Calculated properties

We ran SevenNet-l3i5 (machine-learned potential) on trigonal GaB3N3As (P3m1, #156) and found that its lowest optical phonon at the zone centre (negative if imaginary) is -337.5 cm⁻¹.